Simulation summary

trigonal Ge2Sb2Te5(0001)/cubic VFeSb(110) | r²SCAN+rVV10 | work of separation: 1.18 J/m2 | shortest film–substrate distance: 2.47 angstrom | interface dipole potential step ΔV: 0.27 eV
tetragonal BaAl2Te4(100)/tetragonal BaMoO4(101) | r²SCAN+rVV10 | work of separation: 0.24 J/m2 | shortest film–substrate distance: 2.73 angstrom | interface dipole potential step ΔV: 1.70 eV